EAM (force field) predicts that Ta7Mo (C2/m, #12) has a unit cell volume (Z = 2) of 282.6 Å³.

PET-OMAD-S (machine-learned potential) predicts that LaAuZn (Pnma, #62) (remark: doubtful: it relaxed to a cell whose proportions differ from the given one's by over 8%) has a unit cell volume of 262.3 Å³ and a number of atoms in the cell of 12.

r2SCAN gives gamma-TiAl (P4/mmm, #123) a unit cell volume (2 atoms) of 32.12 Å³ and a volume per atom of 16.06 Å³.

r2SCAN gives Al3NPAs (P3m1, #156) a unit cell volume of 105.4 Å³, a number of atoms in the cell of 6 and a volume per atom of 17.56 Å³.

r²SCAN+SOC gives Ti3GeN2 (P63/mmc) a unit cell volume (Z = 2) of 139.2 Å³ and a volume per atom of 11.60 Å³.

r2SCAN gives Ta4AuIn3 (P4/mmm, #123) a unit cell volume of 150.6 Å³ and a number of formula units Z of 1.

r2SCAN gives MoWPt6Cu4 (I4/mmm) a unit cell volume of 337.9 Å³, a number of formula units Z of 2 and a volume per atom of 14.08 Å³.

rVV10 predicts that ScVBr6 (P-31m) has a unit cell volume of 235.7 Å³ and a number of atoms in the cell of 8.